Simulation summary

## TiVSi (space group P4/nmm)
optB88-vdW results
unit cell volume (6 atoms): 87.65 Å³

## AlAgLi2 (space group F-43m, #216)
DFT-r2SCAN results
unit cell volume: 246.9 Å³
number of formula units Z: 4

## In2NiO5 (space group P2_1/c, #14)
r2SCAN+U results
unit cell volume (Z = 4): 361.6 Å³
volume per atom: 11.30 Å³

## HgZnCd4S4Se2 (space group Cm, #8)
DFT (LDA) results
unit cell volume (Z = 2): 570.8 Å³

## AgYOS (space group I-4m2, #119)
PET-MAD-S 1.6 (machine-learned potential) results
unit cell volume (Z = 4): 287.4 Å³

## InScN2 (space group P4/mmm, #123)
DFT-r2SCAN results
unit cell volume: 48.48 Å³
number of formula units Z: 1

## VInCuO5 (space group P2_1/c, #14)
DFT-r2SCAN results
unit cell volume (64 atoms): 793.6 Å³

## ZnHgMgS3 (space group P3m1, #156)
DFT-PBEsol results
unit cell volume (6 atoms): 134.0 Å³

## SnPb2S2Te (space group C2, #5)
PET-OMat-S (machine-learned potential) results
unit cell volume: 351.8 Å³
number of atoms in the cell: 12
volume per atom: 29.32 Å³

## GaReMo2W6 (space group P4/nmm, #129)
DFT-r2SCAN results
unit cell volume (Z = 2): 312.2 Å³

## γ-titanium aluminide (space group P4/mmm, #123)
DFT-PBE results
unit cell volume: 32.46 Å³
number of formula units Z: 1

## MoSnO4 (space group I4_1md, #109)
DFT-r2SCAN results
unit cell volume: 283.8 Å³
number of formula units Z: 4

## Ga3CuBa4 (space group Pmm2, #25)
r2SCAN+rVV10 results
unit cell volume: 263.1 Å³
number of formula units Z: 1

## Ca2ZrHfO6 (space group P4/mmm)
DFT-PBE results
unit cell volume (10 atoms): 140.4 Å³

## TaVO5 (space group P2/m)
vdW-DF-cx results
unit cell volume: 175.4 Å³
number of atoms in the cell: 14

## antiperovskite Sc3InC (space group Pm-3m)
revTPSS results
unit cell volume: 93.08 Å³
number of atoms in the cell: 5